When Mg₃Nb₆O₁₁ (No. 164) is calculated with r2SCAN, the ε_elec from r2SCAN is 6.83.

We ran r2SCAN on KTl₃F₄ (No. 129) and found that its ε_elec from r2SCAN is 3.62.

When SrAg₂SnS₄ (No. 23) is calculated with r2SCAN, the ε_elec from r2SCAN is 6.43.

When Cs₂Te₃ (No. 36) is calculated with r2SCAN, the ε_elec from r2SCAN is 7.49.

We ran r2SCAN on Cd₃BeTe₄ (No. 121) and found that its ε_elec from r2SCAN is 7.44.

We ran r2SCAN on bismuth triazide (No. 2) and found that its ε_elec from r2SCAN is 4.47.

We ran r2SCAN on La₂ThO₄Te (No. 123) and found that its ε_elec from r2SCAN is 5.74.

When RbCu₃Se₂ (No. 164) is calculated with r2SCAN, the ε_elec from r2SCAN is 5.31.